First-principles data

Pd2NiTe4 in C2/m
functional: PBEsol+DMFT
γ: 9.226 mJ/(mol K²)

RbVF3 in Pm-3m
functional: r2SCAN+U
S_vib at 50 K: 11.5 J/(mol K)
S_vib at 100 K: 43.0 J/(mol K)
S_vib at 200 K: 99.5 J/(mol K)
S_vib at 298 K: 141.5 J/(mol K)
S_vib at 600 K: 223.0 J/(mol K)
S_vib at 1000 K: 285.5 J/(mol K)

AlC₄Zr₆ in Cmcm
functional: DFT (r2SCAN)
distance to the convex hull: 25 meV/atom
atomization energy per atom: 7.06 eV per atom
electronic density of states at the Fermi level N(EF): 0.39 per eV per atom
bare Sommerfeld coefficient: 10.1 mJ/(mol K²)
theoretical density: 6.10 g/cm³

Mo₇V₂ in P-3m1
functional: DFT (r2SCAN)
distance to the convex hull: 0.0 meV/atom
atomization energy per atom: 5.52 eV per atom
electronic density of states at the Fermi level N(EF): 0.51 per eV per atom
bare Sommerfeld coefficient: 10.80 mJ/(mol K²)
theoretical density: 9.47 g/cm³

Hf3Zr3FeSe2 in P31m
functional: PBEsol+DMFT
γ: 15.543 mJ/(mol K²)

C₄IrY₃ in Immm
functional: DFT (r2SCAN)
distance to the convex hull: 79 meV/atom
atomization energy per atom: 6.70 eV per atom
electronic density of states at the Fermi level N(EF): 0.33 per eV per atom
bare Sommerfeld coefficient: 6.24 mJ/(mol K²)
theoretical density: 7.56 g/cm³
energy of formation including the spin-orbit interaction: -0.460 eV per atom

Bi₂MoSc₆ in P-62m
functional: DFT (r2SCAN)
distance to the convex hull: 0.0 meV/atom
atomization energy per atom: 4.28 eV per atom
electronic density of states at the Fermi level N(EF): 0.37 per eV per atom
bare Sommerfeld coefficient: 7.92 mJ/(mol K²)
theoretical density: 6.10 g/cm³
energy of formation including the spin-orbit interaction: -0.441 eV per atom

Al₅Ni₂Ta in I4/mmm
functional: PBEsol+DMFT
γ: 5.128 mJ/(mol K²)